First-principles data

According to PBEsol+DMFT, LiPdP (lithium palladium phosphide) in No. 216 has a linear specific heat coefficient γ of 3.708 mJ/(mol K²).
According to PBEsol+DMFT, SrNiGaGe2 in I4mm has a linear specific heat coefficient γ of 3.570 mJ/(mol K²).
According to PBEsol+DMFT, AuCoCaSiGe in No. 115 (m/n superlattice, m = 4, n = 4) has a linear specific heat coefficient γ of 24.100 mJ/(mol K²).
At the PBEsol+DMFT level, the (100) facet of Sc2FeAl4Ge2 (scandium iron aluminum germanide) in No. 139 (6.0 Å thin film) shows a linear specific heat coefficient γ of 15.525 mJ/(mol K²).
According to PBEsol+DMFT, NiPt3Si8 (nickel platinum silicide) in No. 221 has a linear specific heat coefficient γ of 11.48 mJ/(mol K²).
At the PBEsol+DMFT level, Ti2O3 (titanium oxide) in No. 206 (at the lattice parameters of Mn2O3) shows a linear specific heat coefficient γ of 40.085 mJ/(mol K²).
According to PBEsol+DMFT, Zr3Hf2TiGeSi2 in Amm2 has a linear specific heat coefficient γ of 11.772 mJ/(mol K²).
At the PBEsol+DMFT level, Au6Pd2Sn3Sb (gold palladium tin antimonide) in No. 25 shows a linear specific heat coefficient γ of 11.82 mJ/(mol K²).
At the PBEsol+DMFT level, TiBiSe2 in P-6m2 shows a linear specific heat coefficient γ of 11.808 mJ/(mol K²).
According to PBEsol+DMFT, ZrTiNi4Te6 (zirconium titanium nickel telluride) in No. 6 has a linear specific heat coefficient γ of 40.21 mJ/(mol K²).
At the PBEsol+DMFT level, the Ru-Ni-Cu compound RuNi5Cu2 in No. 187 (at p = 2.5 GPa) shows a linear specific heat coefficient γ of 124.32 mJ/(mol K²).
According to PBEsol+DMFT, the (100) facet of Pt-Ni compound Pt8Ni in No. 139 (8.2 Å thin film) has a linear specific heat coefficient γ of 51.399 mJ/(mol K²).
According to PBEsol+DMFT, TiSe (titanium selenide) in No. 194 has a linear specific heat coefficient γ of 3.744 mJ/(mol K²).
According to PBEsol+DMFT, the Pd-Co compound PdCo8 in No. 139 (biaxial ε_∥ = +3%, (001) plane) has a linear specific heat coefficient γ of 210.69 mJ/(mol K²).
According to PBEsol+DMFT, PtV2Ge4 (platinum vanadium germanide) in No. 166 has a linear specific heat coefficient γ of 31.990 mJ/(mol K²).
At the PBEsol+DMFT level, MnB4 in Immm shows a linear specific heat coefficient γ of 10.640 mJ/(mol K²).
According to PBEsol+DMFT, Ta2HfVC3 (tantalum hafnium vanadium carbide) in No. 1 has a linear specific heat coefficient γ of 8.323 mJ/(mol K²).
At the PBEsol+DMFT level, the Fe-Co compound FeCo5 in No. 189 shows a linear specific heat coefficient γ of 72.06 mJ/(mol K²).
At the PBEsol+DMFT level, L10 PtNi in No. 123 (biaxial ε_∥ = -1.2%, (100) plane) shows a linear specific heat coefficient γ of 13.656 mJ/(mol K²). As measured, unstrained Pt0.5Ni0.5 (alloy, disordered fcc, Fm-3m) has a Sommerfeld coefficient of 12.81 mJ/(mol K²) (polycrystal, disordered, low-temperature specific heat).
According to PBEsol+DMFT, Ba2IrCuO6 (barium iridium copper oxide) in No. 87 (biaxial ε_∥ = +2%, (100) plane) has a linear specific heat coefficient γ of 37.16 mJ/(mol K²).
According to PBEsol+DMFT, Co4HfZrGe4 (cobalt hafnium zirconium germanide) in No. 65 has a linear specific heat coefficient γ of 19.43 mJ/(mol K²).
At the PBEsol+DMFT level, the (11-20) facet of NbCrCN in No. 160 (4.6 Å thin film) shows a linear specific heat coefficient γ of 12.476 mJ/(mol K²).
At the PBEsol+DMFT level, the Pt-Co-Zn-Hg compound Pt8Co2ZnHg in No. 139 shows a linear specific heat coefficient γ of 188.2 mJ/(mol K²).
According to PBEsol+DMFT, MoTiGe2Si2 in No. 38 (uniaxial strain ε = -2% along [001]) has a linear specific heat coefficient γ of 6.078 mJ/(mol K²).